DFT results

Au-Ag-Ni-In compound Au$_2$AgNiIn$_2$ [P$\bar{4}$m2]
functional: GGA-PBEsol
volume: 20.0 Å³/atom

Y$_2$GeSe$_4$ [Fd$\bar{3}$m]
functional: r2SCAN+rVV10
electron effective mass: 0.58 m_e